First-principles data

| Formula | Space group | Theory | Result |
|---|---|---|---|
| Rb3NaIrO4 | C2/c | DFT (r2SCAN) | Neel temperature 12 K; mean field temperature 17 K; Curie Weiss temperature -17 K; magnon bandwidth 3.1 meV; fastest magnon speed 2.1 km/s; slowest magnon speed 0.95 km/s |
| MnTi2SbO8 | Cmmm | r2SCAN+U | Neel temperature 9.1 K; mean field temperature 40 K; Curie Weiss temperature -45 K; magnon bandwidth 5.2 meV; fastest magnon speed 5.0 km/s |
| 3R-TaSe2 | R3m | DFT (r2SCAN) | Neel temperature 187 K |
| MgMnV(PO4)2F2 | P1 | r2SCAN+U | Neel temperature 31 K; mean field temperature 55 K; Curie Weiss temperature 3.7 K; magnon bandwidth 33 meV; fastest magnon speed 2.7 km/s; slowest magnon speed 0.76 km/s |
| Sr2MnGe2OS6 | P-421m | DFT (r2SCAN) | Neel temperature 32 K; mean field temperature 50 K; Curie Weiss temperature -50 K; magnon bandwidth 5.2 meV; fastest magnon speed 3.7 km/s; slowest magnon speed 1.3 km/s |
| MnInBrCl2 | P21/m | r2SCAN+U+rVV10 | Neel temperature 8.0 K; mean field temperature 64 K; Curie Weiss temperature -66 K; magnon bandwidth 6.7 meV |
| PtCrSbO6 | P42nm | r2SCAN+U | Neel temperature 5.6 K; mean field temperature 8.9 K; Curie Weiss temperature -11 K; magnon bandwidth 2.1 meV; fastest magnon speed 0.73 km/s; slowest magnon speed 0.54 km/s |
| La2MgMoO6 | P-1 | r2SCAN+U | Neel temperature 18 K; mean field temperature 25 K; Curie Weiss temperature -18 K; magnon bandwidth 7.3 meV; fastest magnon speed 3.7 km/s; slowest magnon speed 1.7 km/s |